Computed values

## a-Ge₂₆Sb₂₁Te₂₃Se₃₀ (at.%)
r²SCAN+rVV10 results
remark: a learned potential made the glass
density: 5.307 g/cm³
Young's modulus: 24.906 GPa
average atomic coordination: 2.823
average distance between bonded atoms: 2.653 Å
formation energy per atom (E_form): -0.062 eV/atom

## MoCu₆ (P1̄, no. 2)
r²SCAN results
density: 9.32 g/cm³
ΔE vs. competing phases: 47 meV/atom
cohesive energy per atom: 4.10 eV/atom
density of states at the Fermi level: 0.34 per eV per atom

## amorphous Ge30Te36Se34
r²SCAN+rVV10 results
remark: a learned potential made the glass
density: 4.840 g/cm³
Young's modulus: 18.746 GPa
average atomic coordination: 2.633
average distance between bonded atoms: 2.525 Å
formation energy per atom (E_form): -0.065 eV/atom

## Zr3Pd4BiAs3 (I222)
r²SCAN results
density: 8.007 g/cm³
mean nearest-neighbour (NN) spacing: 2.622 Å
lattice parameter a: 5.985 Å
length of lattice vector b: 6.302 Å
lattice constant c: 12.46 Å
average distance from As to its 4 nearest neighbors: 2.644 Å

## NiSc₂O₃(O₂) (C2/c, no. 15)
r²SCAN+U results
density: 4.44 g/cm³
ΔE vs. competing phases: 178 meV/atom

## a-Al₀.₅₄Y₀.₄₆O₁.₂₅N₀.₁₇
r²SCAN+rVV10 results
remark: a learned potential made the glass
density: 4.18 g/cm³

## amorphous Sn61Ga18In12Zn9 oxide
r²SCAN+rVV10 results
remark: a learned potential made the glass
density: 6.411 g/cm³
Young's modulus: 126.518 GPa
average number of nearest neighbors per cation: 5.537
average distance between bonded atoms: 2.046 Å
formation energy per atom (E_form): -1.781 eV/atom

## NiAs-type MgTe (P63/mmc)
r²SCAN+rVV10 results
density: 4.85 g/cm³
cohesive energy per atom: 3.17 eV/atom
observed: MgTe (phase not stated): cohesive energy 571 kJ/mol (heats of formation); MgTe (wurtzite, P63mc): density 3.85 g/cm³

## AgSbSe (C2/m, no. 12)
r²SCAN results
density: 6.530 g/cm³
mean nearest-neighbour (NN) spacing: 2.622 Å
lattice parameter a: 7.848 Å
length of lattice vector b: 4.478 Å
lattice constant c: 8.937 Å
angle between the a and c axes of the conventional cell: 91.80 deg

## TiP4O12 (Pbcn), no spin
r²SCAN results
density: 2.77 g/cm³
cohesive energy per atom: 5.51 eV/atom

## AlBSF4 (Fmmm)
r²SCAN+rVV10 results
density: 3.04 g/cm³
ΔE vs. competing phases: 146 meV/atom
cohesive energy per atom: 5.16 eV/atom

## Zn₂Ni₁₁O₁₃ (Immm, no. 71)
r²SCAN+U results
density: 6.81 g/cm³
ΔE vs. competing phases: 18 meV/atom